{"formula": "orthorhombic MnGa2SbO8", "sg": "Cmmm", "xc": "r2SCAN+U", "formation energy relative to the convex hull [meV atom⁻¹]": 88, "DOS at the Fermi level [per eV per atom]": 0.19, "Sommerfeld constant without mass enhancement [mJ/(mol K²)]": 5.5, "D_calc [g cm⁻³]": 5.99, "formation enthalpy with spin-orbit coupling [eV/atom]": -1.769}
{"formula": "MnFeIr6", "sg": "P4/mmm", "xc": "r2SCAN", "formation energy relative to the convex hull [meV atom⁻¹]": 22, "E_coh [eV/atom]": 6.49, "DOS at the Fermi level [per eV per atom]": 0.85, "Sommerfeld constant without mass enhancement [mJ/(mol K²)]": 16.00, "D_calc [g cm⁻³]": 18.92, "formation enthalpy with spin-orbit coupling [eV/atom]": -0.168}
{"formula": "tetragonal Sc2AsP", "sg": "P4/mmm", "xc": "r2SCAN", "formation energy relative to the convex hull [meV atom⁻¹]": 11, "E_coh [eV/atom]": 5.21, "DOS at the Fermi level [per eV per atom]": 0.11, "Sommerfeld constant without mass enhancement [mJ/(mol K²)]": 1.04, "D_calc [g cm⁻³]": 4.13}
{"formula": "C15 HfNi2", "xc": "r2SCAN", "formation energy relative to the convex hull [meV atom⁻¹]": 42, "E_coh [eV/atom]": 5.68, "DOS at the Fermi level [per eV per atom]": 0.57, "Sommerfeld constant without mass enhancement [mJ/(mol K²)]": 3.99, "D_calc [g cm⁻³]": 12.15, "formation enthalpy with spin-orbit coupling [eV/atom]": -0.463}